Calculated properties

Zn on the Ag site (ZnAg) in silver zinc aluminum fluoride AgZnAlF6 (P-31c, no. 163) was studied in r2SCAN with HSE06 band edges, where its ZPL (h⁺ capture at q = 0) equals 3.64 eV and its average phonon energy ⟨ħω⟩ for hole trapping at a defect of charge 0 equals 42 meV.
Within r2SCAN+rVV10 with HSE06 band edges, Se-site I (ISe) in gallium selenide GaSe (C2/m, no. 12) (site 4i at 0.04 0 0.33) (remark: further charges may be stable) is found to have a ZPL (h⁺ capture at q = -1) of 1.79 eV, a lattice reorganization energy λ (h⁺ capture, initial q = -1) of 0.46 eV, an average phonon energy ⟨ħω⟩ for hole trapping at a defect of charge -1 of 19 meV, a lower limit of the Huang-Rhys parameter for hole capture at q = -1 of 24.3, a crossing-point barrier for nonradiative multiphonon hole capture by the center in charge state -1 of 0.98 eV and a PL peak position for radiative hole capture by the -1 charge state of 1.33 eV.
Within DD-RSH-CAM, the Cu interstitial (Cu_i) in diamond (C) is found to have a ZPL (h⁺ capture at q = 0) of 3.55 eV, a lattice reorganization energy λ (h⁺ capture, initial q = 0) of 0.45 eV, an average phonon energy ⟨ħω⟩ for hole trapping at a defect of charge 0 of 81 meV, a crossing-point barrier for nonradiative multiphonon hole capture by the center in charge state 0 of 5.26 eV, a PL peak position for radiative hole capture by the 0 charge state of 3.09 eV and a photoluminescence linewidth at room temperature for recombination of a valence-band hole with the defect in charge state 0 of 0.47 eV.
Within r2SCAN with HSE06 band edges, O-site F (FO) in K4Na2Si6O15 (C2/c, no. 15) (site 8f at 0.14 0.11 0.62) is found to have a ZPL (h⁺ capture at q = -1) of 4.67 eV, a lattice reorganization energy λ (h⁺ capture, initial q = -1) of 1.96 eV, an average phonon energy ⟨ħω⟩ for hole trapping at a defect of charge -1 of 64 meV, a lower limit of the Huang-Rhys parameter for hole capture at q = -1 of 30.8, a crossing-point barrier for nonradiative multiphonon hole capture by the center in charge state -1 of 0.94 eV and a PL peak position for radiative hole capture by the -1 charge state of 2.72 eV.
Interstitial Sc in ScI3 (R-3) was studied in r2SCAN+rVV10 with HSE06 band edges (remark: further charges may be stable), where its ZPL energy for electron capture by the +3 charge state equals 1.64 eV, its Franck–Condon shift for electron capture at charge +3 equals 0.15 eV, its average phonon energy ⟨ħω⟩ for electron trapping at a defect of charge +3 equals 23 meV, its lower-bound estimate of the Huang–Rhys parameter S for electron trapping in charge state +3 equals 6.5, its configuration-coordinate crossing-point barrier for electron capture by the +3 charge state equals 3.82 eV and its vertical emission energy for radiative electron capture by the +3 state equals 1.50 eV.
Tl on Se's site in Tl2HfSe3 (P21/m) (site 2e at 0.45 0.25 0.29) was studied in r2SCAN+rVV10 with HSE06 band edges (remark: further charges may be stable), where its ZPL energy for electron capture by the +2 charge state equals 0.58 eV, its Franck–Condon shift for electron capture at charge +2 equals 0.25 eV, its average phonon energy ⟨ħω⟩ for electron trapping at a defect of charge +2 equals 12 meV, its lower-bound estimate of the Huang–Rhys parameter S for electron trapping in charge state +2 equals 20.9, its configuration-coordinate crossing-point barrier for electron capture by the +2 charge state equals 0.11 eV and its vertical emission energy for radiative electron capture by the +2 state equals 0.33 eV.
Within r2SCAN with HSE06 band edges, O-site Cl (ClO) in Sr2PO3N (Pnma, no. 62) (site 8d at 0.23 0.53 0.33) (remark: further charges may be stable) is found to have a ZPL (h⁺ capture at q = -1) of 3.16 eV, a lattice reorganization energy λ (h⁺ capture, initial q = -1) of 1.30 eV, an average phonon energy ⟨ħω⟩ for hole trapping at a defect of charge -1 of 70 meV, a lower limit of the Huang-Rhys parameter for hole capture at q = -1 of 18.4, a crossing-point barrier for nonradiative multiphonon hole capture by the center in charge state -1 of 0.67 eV and a PL peak position for radiative hole capture by the -1 charge state of 1.87 eV.
C on O's site in Bi2Mo3O12 (P21/c) (site 4e at 0.38 0.21 0.43) was studied in r2SCAN with HSE06 band edges, where its ZPL (h⁺ capture at q = -2) equals 2.33 eV, its lattice reorganization energy λ (h⁺ capture, initial q = -2) equals 0.83 eV, its average phonon energy ⟨ħω⟩ for hole trapping at a defect of charge -2 equals 58 meV, its lower limit of the Huang-Rhys parameter for hole capture at q = -2 equals 14.3, its crossing-point barrier for nonradiative multiphonon hole capture by the center in charge state -2 equals 0.69 eV and its PL peak position for radiative hole capture by the -2 charge state equals 1.51 eV.
Within r2SCAN with HSE06 band edges, Cu-site Ni (NiCu) in Cu2HgSiS4 (Pmn21, no. 31) is found to have a ZPL (h⁺ capture at q = 0) of 0.86 eV, a lattice reorganization energy λ (h⁺ capture, initial q = 0) of 0.12 eV, a PL peak position for radiative hole capture by the 0 charge state of 0.73 eV and a photoluminescence linewidth at room temperature for recombination of a valence-band hole with the defect in charge state 0 of 0.19 eV.
Within HSE, F-site S (SF) in cubic CaF2 (remark: further charges may be stable) is found to have a ZPL (h⁺ capture at q = -1) of 4.83 eV, a lattice reorganization energy λ (h⁺ capture, initial q = -1) of 1.45 eV, an average phonon energy ⟨ħω⟩ for hole trapping at a defect of charge -1 of 46 meV, a lower limit of the Huang-Rhys parameter for hole capture at q = -1 of 31.4, a crossing-point barrier for nonradiative multiphonon hole capture by the center in charge state -1 of 1.97 eV and a PL peak position for radiative hole capture by the -1 charge state of 3.38 eV.
Within r2SCAN with HSE06 band edges, Sb-site W (WSb) in Li3SbO4 (P2/c, no. 13) is found to have a ZPL (h⁺ capture at q = 0) of 3.94 eV, a lattice reorganization energy λ (h⁺ capture, initial q = 0) of 1.17 eV, an average phonon energy ⟨ħω⟩ for hole trapping at a defect of charge 0 of 76 meV, a lower limit of the Huang-Rhys parameter for hole capture at q = 0 of 15.3, a crossing-point barrier for nonradiative multiphonon hole capture by the center in charge state 0 of 1.64 eV and a PL peak position for radiative hole capture by the 0 charge state of 2.77 eV.
A missing Al atom (VAl) in ZnAlAsSe (R3m, no. 160) was studied in r2SCAN with HSE06 band edges, where its ZPL energy for electron capture by the 0 charge state equals 1.60 eV, its Franck–Condon shift for electron capture at charge 0 equals 0.28 eV, its average phonon energy ⟨ħω⟩ for electron trapping at a defect of charge 0 equals 19 meV, its lower-bound estimate of the Huang–Rhys parameter S for electron trapping in charge state 0 equals 14.4, its configuration-coordinate crossing-point barrier for electron capture by the 0 charge state equals 1.54 eV and its vertical emission energy for radiative electron capture by the 0 state equals 1.32 eV.
Within DD-RSH-CAM, Mo-site Ca (CaMo) in 2H-MoS2 (P63/mmc, no. 194) (remark: further charges may be stable) is found to have a ZPL (h⁺ capture at q = -2) of 0.80 eV, a lattice reorganization energy λ (h⁺ capture, initial q = -2) of 0.03 eV, a PL peak position for radiative hole capture by the -2 charge state of 0.77 eV and a photoluminescence linewidth at room temperature for recombination of a valence-band hole with the defect in charge state -2 of 0.10 eV.
Within r2SCAN with HSE06 band edges, Rh vacancy in NaRhZrO4 (Imma) (remark: further charges may be stable) is found to have a ZPL energy for electron capture by the -2 charge state of 1.83 eV, a Franck–Condon shift for electron capture at charge -2 of 0.76 eV, an average phonon energy ⟨ħω⟩ for electron trapping at a defect of charge -2 of 65 meV, a lower-bound estimate of the Huang–Rhys parameter S for electron trapping in charge state -2 of 11.6, a configuration-coordinate crossing-point barrier for electron capture by the -2 charge state of 0.38 eV and a vertical emission energy for radiative electron capture by the -2 state of 1.07 eV.
Within r2SCAN+rVV10 with HSE06 band edges, Cl-site Se (SeCl) in C7H6Cl2N4 (P21/c, no. 14) (site 4e at 0.39 0.1 0.78) is found to have a ZPL (h⁺ capture at q = -1) of 2.35 eV, a lattice reorganization energy λ (h⁺ capture, initial q = -1) of 0.22 eV, an average phonon energy ⟨ħω⟩ for hole trapping at a defect of charge -1 of 97 meV, a crossing-point barrier for nonradiative multiphonon hole capture by the center in charge state -1 of 5.20 eV, a PL peak position for radiative hole capture by the -1 charge state of 2.13 eV and a photoluminescence linewidth at room temperature for recombination of a valence-band hole with the defect in charge state -1 of 0.35 eV.
Te-site I (ITe) in 2H-MoTe2 was studied in HSE, where its ZPL (h⁺ capture at q = 0) equals 0.78 eV, its lattice reorganization energy λ (h⁺ capture, initial q = 0) equals 0.17 eV, its average phonon energy ⟨ħω⟩ for hole trapping at a defect of charge 0 equals 22 meV, its lower limit of the Huang-Rhys parameter for hole capture at q = 0 equals 7.6, its crossing-point barrier for nonradiative multiphonon hole capture by the center in charge state 0 equals 0.55 eV and its PL peak position for radiative hole capture by the 0 charge state equals 0.61 eV.